DD-RSH-CAM gives Cl_{Se} in tetragonal Ga₂SbSe₄ in P4/nnc a transition level ε(+/-) measured from the VBM of 2.05 eV and a transition level ε(+/-) measured down from the CBM of 0.66 eV.

DD-RSH-CAM predicts that V_{Se} in defect chalcopyrite zinc aluminum selenide has a transition level ε(2+/0) measured from the VBM of 1.66 eV and a transition level ε(2+/0) measured down from the CBM of 2.25 eV.

DFT-HSE06 gives N on Se's site in Zn2SnSe4 in I-4 (remark: further charges may be stable) a transition level ε(0/-) measured from the VBM of 0.76 eV and a transition level ε(0/-) measured down from the CBM of 1.01 eV.

DFT-HSE06 gives V_{C} in monoclinic Ho₂Si₄CN₆ in P2₁/c (remark: further charges may be stable; 4f levels left out) a transition level ε(-/2-) measured from the VBM of 3.46 eV, a transition level ε(-/2-) measured down from the CBM of 0.97 eV, a transition level ε(2-/4-) measured from the VBM of 4.36 eV and a transition level ε(2-/4-) measured down from the CBM of 0.07 eV.

DFT-HSE06 predicts that Se_{N} in glassy Si₂N₂O (⟨…⟩ over sites) (remark: this method failed its lab check in oxides; a learned potential made the glass) has a transition level ε(+/0) measured from the VBM of 3.04 eV, a transition level ε(+/0) measured down from the CBM of 1.64 eV, a transition level ε(0/-) measured from the VBM of 2.39 eV, a transition level ε(0/-) measured down from the CBM of 2.30 eV, a transition level ε(+/-) measured from the VBM of 2.71 eV and a transition level ε(+/-) measured down from the CBM of 1.97 eV.

DFT-HSE06 predicts that V_{P} in tetragonal SnZn₂SiP₄ in I4̄ has a transition level ε(+/0) measured from the VBM of 0.85 eV, a transition level ε(+/0) measured down from the CBM of 1.10 eV, a transition level ε(0/-) measured from the VBM of 1.32 eV and a transition level ε(0/-) measured down from the CBM of 0.63 eV.

DFT-HSE06 gives Fe_{Ga} in tetragonal Ga₂SbP in I4̄2d a transition level ε(0/-) measured from the VBM of 0.36 eV and a transition level ε(0/-) measured down from the CBM of 1.24 eV.

PBE0 predicts that the N_{O}–V_{Ga} pair in monoclinic InGaZnO₄ (IGZO) in P2/m (atomically ordered alloy) (remark: the host may rearrange around N_O–v_Ga(0)) has a transition level ε(0/3-) measured from the VBM of 3.22 eV.

r2SCAN with HSE06 band edges predicts that F_{O} in triclinic W₂CuYO₈ in P1̄ (2i Wyckoff site with reduced coordinates (0.49, 0.27, 0.07)) has a transition level ε(+/0) measured from the VBM of 1.42 eV and a transition level ε(+/0) measured down from the CBM of 0.94 eV.

r2SCAN+rVV10 with HSE06 band edges predicts that P_{Si} in trigonal Tb₂SiCl₂ in P3̄m1 (remark: Its formation energy is below zero at every Fermi level, so either the crystal takes up this defect in bulk, or a competing phase that would limit it isn't listed; 4f levels left out) has a transition level ε(+/0) measured from the VBM of 0.18 eV and a transition level ε(+/0) measured down from the CBM of 0.01 eV.

r2SCAN with HSE06 band edges predicts that Cl_{O} in spinel zinc rhodium oxide has a transition level ε(+/0) measured from the VBM of 2.27 eV, a transition level ε(+/0) measured down from the CBM of 0.63 eV, a transition level ε(0/-) measured from the VBM of 2.50 eV and a transition level ε(0/-) measured down from the CBM of 0.40 eV.

DFT-HSE06 predicts that Cl_{O} in monoclinic V₃AlO₉ in C2/c (8f site at (0.17, 0.04, 0.85)) (remark: further charges may be stable) has a transition level ε(+/0) measured from the VBM of 2.32 eV and a transition level ε(+/0) measured down from the CBM of 1.57 eV.

DFT-HSE06 gives the C_{O}–Ti_{Hf} pair in monoclinic hafnia (remark: C_O–Ti_Hf(+6) may not be converged) a transition level ε(6+/4+) measured from the VBM of 2.11 eV and a transition level ε(6+/4+) measured down from the CBM of 3.58 eV.

DFT-HSE06 gives V_{Mg} in karrooite (magnesium dititanate) in Cmcm a transition level ε(3+/2+) measured from the VBM of 1.05 eV and a transition level ε(3+/2+) measured down from the CBM of 3.43 eV.

r2SCAN with HSE06 band edges predicts that S_{As} in cubic PtAs₂ (platinum diarsenide) in Pa3̄ (remark: further charges may be stable) has a transition level ε(+/0) measured from the VBM of 0.61 eV and a transition level ε(+/0) measured down from the CBM of 0.00 eV.

DFT-HSE06 gives Auᵢ in glassy ZrO₂ (⟨…⟩ over sites) (remark: this method failed its lab check; a learned potential made the glass) a transition level ε(0/-) measured from the VBM of 3.08 eV, a transition level ε(0/-) measured down from the CBM of 2.13 eV, a transition level ε(3+/+) measured from the VBM of 1.53 eV, a transition level ε(3+/+) measured down from the CBM of 3.67 eV, a transition level ε(+/-) measured from the VBM of 3.51 eV and a transition level ε(+/-) measured down from the CBM of 1.69 eV.

DFT-HSE06 gives Si_{Al} in cubic Al₃GaSb₄ in P4̄3m a transition level ε(+/0) measured from the VBM of 1.11 eV and a transition level ε(+/0) measured down from the CBM of 0.01 eV.

DFT-HSE06 gives Cl_{O} in monoclinic Y₂O₄ in C2/m (4i Wyckoff site with reduced coordinates (0.41, 0, 0.56)) a transition level ε(+/0) measured from the VBM of 2.19 eV, a transition level ε(+/0) measured down from the CBM of 3.55 eV, a transition level ε(0/-) measured from the VBM of 2.60 eV and a transition level ε(0/-) measured down from the CBM of 3.15 eV.

DFT-HSE06 predicts that Al_{Hf} in monoclinic Hf₃O₃N₂ in Cm (crystallographic site 2a located at 0, 0, 0) (remark: further charges may be stable) has a transition level ε(0/-) measured from the VBM of 0.32 eV and a transition level ε(0/-) measured down from the CBM of 4.11 eV.

DFT-HSE06 gives Al_{Sn} in tetragonal MgSnN₂ (magnesium tin nitride) in I4̄2d (remark: further charges may be stable) a transition level ε(0/-) measured from the VBM of 0.57 eV and a transition level ε(0/-) measured down from the CBM of 1.60 eV.

DFT-HSE06 predicts that Si_{B} in rhombohedral Sr₇HfB₆O₁₈ in R3̄ has a transition level ε(+/-) measured from the VBM of 4.61 eV and a transition level ε(+/-) measured down from the CBM of 1.52 eV.

r2SCAN with HSE06 band edges gives Al_{Be} in tetragonal Sn₂ZnBeAs₄ in I4̄ a transition level ε(+/0) measured from the VBM of 1.14 eV and a transition level ε(+/0) measured down from the CBM of 0.01 eV.

DFT-HSE06 gives Se_{Cd} in cubic Zn₇CdSe₈ in F4̄3m (remark: further charges may be stable) a transition level ε(2+/+) measured from the VBM of 0.32 eV, a transition level ε(2+/+) measured down from the CBM of 1.90 eV, a transition level ε(+/0) measured from the VBM of 0.71 eV, a transition level ε(+/0) measured down from the CBM of 1.51 eV, a transition level ε(0/2-) measured from the VBM of 1.93 eV and a transition level ε(0/2-) measured down from the CBM of 0.29 eV.

DFT-HSE06 predicts that Siᵢ in orthorhombic Ba₅Si₂N₆ in P2₁2₁2₁ has a transition level ε(+/0) measured from the VBM of 1.72 eV and a transition level ε(+/0) measured down from the CBM of 0.76 eV.